Computed values

Q: What does r²SCAN+rVV10 give for MgGe2Bi2 (space group I4_1/amd, tetragonal)?
A: The enthalpy of formation is 0.12 eV per atom.

Q: What does EAM (force field) give for NiPt2Pd (space group P4/mmm, tetragonal)?
A: The wavenumber of the lowest-lying optical phonon at the Brillouin zone centre (negative if imaginary) is 75.33 cm-1.

Q: What does r²SCAN+rVV10 give for orthorhombic LaYO3(100)/cubic VN(100) (remark: this method missed its lab check)?
A: The zero-frequency relative permittivity of the film's bulk crystal in the out-of-plane direction is 27.6 and the bulk high-frequency dielectric constant of the film material along the film normal is 4.32.

Task: estimate the r²SCAN+U result for MnCr2O8 (space group P-1, triclinic).
Answer: total magnetic moment per atom 0.00 μB per atom

Task: estimate the r²SCAN+rVV10 result for AgHgBr2Cl (space group P2_1/m, monoclinic).
Answer: m_h* (∥ b) 0.53 m_e and m_h* (∥ a) 1.6 m_e

Task: estimate the r2SCAN result for the (110) facet of cubic BaMoO3 (half a layer of O termination above BaMoO).
Answer: average surface stress (f_xx + f_yy)/2 (positive in tension) 0.6 N/m

Task: estimate the r2SCAN result for Cu5AuZn2 (space group Pbam, orthorhombic).
Answer: unscreened Drude plasma energy 7.29 eV, lowest bare plasma energy over all polarisations 7.17 eV, quasi-static Q_LSPR (−ε_1/ε_2) at 633 nm 2.8, opaque-surface solar absorptance α_sol 19 %, daylight transmittance of a 10 nm film 46 % and hyperbolic bandwidth 0.00 eV

Task: estimate the PET-OMat-S (machine-learned potential) result for Mg3HgTe4 (space group P-43m, cubic) (P = 8 GPa).
Answer: wavenumber of the lowest-lying optical phonon at the Brillouin zone centre (negative if imaginary) -32.96 cm-1

Task: estimate the r2SCAN result for Cu2MnAlSe4 (space group I-4, tetragonal) (temperature: 300 K).
Answer: third-order anharmonic force in classically sampled thermal configurations as a percent of the harmonic force 23, four-phonon percentage of the total scattering rate of heat-carrying phonons 17 and Wigner coherence term as a percentage of total κ_L 1

Task: estimate the r2SCAN result for SrPtGa6 (space group P4/mmm, tetragonal).
Answer: N(E_F) 0.26 per eV per atom

Task: estimate the r²SCAN+rVV10 result for Si-Se-As glass (36 at.% Se and 28 at.% As, balance Si) (remark: a learned potential made the glass; this method failed its lab check; its conductivities tend to be low).
Answer: thermal conductivity (Allen-Feldman, 100 K) 0.151 W/(m K), thermal conductivity (Allen-Feldman, 150 K) 0.167 W/(m K), thermal conductivity (Allen-Feldman, 200 K) 0.176 W/(m K), thermal conductivity (Allen-Feldman, 250 K) 0.181 W/(m K), thermal conductivity (Allen-Feldman, 400 K) 0.188 W/(m K) and thermal conductivity (Allen-Feldman, 500 K) 0.190 W/(m K)

Task: estimate the r2SCAN result for Mn2Co2NiPtGa2 (space group P-4m2, tetragonal).
Answer: free-carrier plasma frequency 5.18 eV, √⟨v_F²⟩ 7.05 ×10⁵ m/s, bulk resistivity × electron mean free path 13.9 ×10⁻¹⁶ Ω m², minimum plasma energy ħω_p 5.15 eV, plasma frequency along the direction where it is highest 5.24 eV and best-axis ρλ 13.8 ×10⁻¹⁶ Ω m²

Task: estimate the r2SCAN result for LiSi3P3 (space group Pmc2_1, orthorhombic).
Answer: shear modulus of elasticity 22 GPa and modulus of elasticity in tension 54 GPa

Q: What does HSE06 give for Cs2RbVCl6 (space group Fm-3m, cubic)?
A: The calculated E_g^dir is 3.16 eV.

Task: estimate the PBEsol result for Sr2Ca2Bi2Se (space group I4/mmm, tetragonal).
Answer: atomic volume 34.8 Å³ per atom

Q: What does r2SCAN give for CaCuAu (space group C2/m, monoclinic)?
A: The density of states at the Fermi level with spin-orbit coupling is 0.34 per eV per atom.

Task: estimate the r2SCAN result for Zr10GeSb6 (space group P-31m, trigonal) (remark: metallic, and in good metals electrons carry most of the heat).
Answer: K/μ 1.90, speed of sound (longitudinal) 5.17 km s⁻¹, transverse sound velocity 2.88 km s⁻¹, mean acoustic wave velocity 3.20 km s⁻¹, Debye characteristic temperature 341 K and lower limit of lattice thermal conductivity 0.78 W/(m K)

Q: What does r2SCAN give for SrRh (space group P6_3/mmc, hexagonal)?
A: The elastic constant C11 is 83.7 GPa, the elastic constant C12 is 33.1 GPa, the elastic constant C13 is 35.0 GPa, the elastic constant C33 is 186 GPa and the elastic constant C44 is 15.3 GPa.

Task: estimate the r²SCAN+U result for MgMn5Cr(PO4)6 (space group P1, triclinic).
Answer: enthalpy of formation -2.41 eV per atom

Q: What does r2SCAN give for Y2Pt6Si (space group R-3m)?
A: The elastic constant C11 is 292 GPa, the elastic constant C12 is 122 GPa, the elastic constant C13 is 142 GPa, the elastic constant C33 is 254 GPa, the elastic constant C44 is 49.7 GPa and the elastic constant C14 is 2.9 GPa.

Task: estimate the r2SCAN result for BaHg(SeO3)2 (space group R-3, rhombohedral).
Answer: r2SCAN gap without SOC 2.88 eV

Q: What does r²SCAN+rVV10 give for Hf-Y-Si-O glass (cation ratio Hf:Y:Si = 60:34:6) (remark: a learned potential made the glass)?
A: The Cahill minimum lattice thermal conductivity at room temperature is 0.93 W/(m K), the high-T Cahill-Watson-Pohl minimum thermal conductivity is 1.0 W/(m K), the compressional wave velocity is 4.96 km s⁻¹ and the transverse speed of sound is 2.61 km s⁻¹.

Task: estimate the r2SCAN result for Sc6ZnBi2 (space group P-62m, hexagonal).
Answer: total m_s (with SOC) 6.15 μB per formula unit

Task: estimate the r2SCAN result for the Si_{Ga}–V_{N} pair in GaN.
Answer: metastable (3+/2+) level relative to the valence band maximum -0.38 eV